{"compound": "NaCa2NpO6", "space_group": "R3", "method": "r2SCAN", "hull distance [meV/atom]": 53, "cohesive energy E_c [eV atom⁻¹]": 5.55, "mass density [g/cc]": 5.02, "formation energy with SOC [eV atom⁻¹]": -2.930}
{"compound": "B4O14Pb8", "space_group": "Aea2, orthorhombic", "method": "r2SCAN", "hull distance [meV/atom]": 0.0, "cohesive energy E_c [eV atom⁻¹]": 5.16, "mass density [g/cc]": 7.52, "formation energy with SOC [eV atom⁻¹]": -1.725}
{"compound": "Ba2Cu7(AsO4)6", "space_group": "P-1", "method": "r2SCAN", "hull distance [meV/atom]": 4, "cohesive energy E_c [eV atom⁻¹]": 4.40, "mass density [g/cc]": 5.13}
{"compound": "F6Li2Mn", "space_group": "P-3m1, trigonal", "method": "r2SCAN+U", "hull distance [meV/atom]": 32, "mass density [g/cc]": 3.36}
{"compound": "X1-Er2O5Si", "method": "r2SCAN", "remark": "4f levels left out", "hull distance [meV/atom]": 14, "mass density [g/cc]": 7.57, "observed": "Er2O5Si (C2/c): density = 6.8 g/cm³"}
{"compound": "Rb3Ca2SnCl9", "space_group": "P-3m1", "method": "r2SCAN+rVV10", "hull distance [meV/atom]": 51, "cohesive energy E_c [eV atom⁻¹]": 3.76, "mass density [g/cc]": 2.72, "formation energy with SOC [eV atom⁻¹]": -2.274}
{"compound": "BaV2O6", "space_group": "C222", "method": "r2SCAN", "hull distance [meV/atom]": 0.0, "cohesive energy E_c [eV atom⁻¹]": 6.00, "mass density [g/cc]": 3.92}
{"compound": "CoF6LiRu", "space_group": "P-31c, trigonal", "method": "r2SCAN+U", "hull distance [meV/atom]": 34, "mass density [g/cc]": 4.76}
{"compound": "Bi2Sb2Sr5", "space_group": "Cmce, orthorhombic", "method": "r2SCAN+rVV10", "hull distance [meV/atom]": 8, "cohesive energy E_c [eV atom⁻¹]": 3.44, "mass density [g/cc]": 5.61, "formation energy with SOC [eV atom⁻¹]": -1.159}
{"compound": "Pd3SSe2", "space_group": "P42/mbc, tetragonal", "method": "r2SCAN", "hull distance [meV/atom]": 0.0, "cohesive energy E_c [eV atom⁻¹]": 3.80, "mass density [g/cc]": 7.35}
{"compound": "Br6CuRhTl2", "space_group": "Fm-3m, cubic", "method": "r2SCAN+rVV10", "hull distance [meV/atom]": 46, "cohesive energy E_c [eV atom⁻¹]": 2.99, "mass density [g/cc]": 6.68, "formation energy with SOC [eV atom⁻¹]": -0.598}
{"compound": "Au5Cs4K", "space_group": "P4/mmm, tetragonal", "method": "r2SCAN", "hull distance [meV/atom]": 12, "cohesive energy E_c [eV atom⁻¹]": 2.42, "mass density [g/cc]": 6.96, "formation energy with SOC [eV atom⁻¹]": -0.290}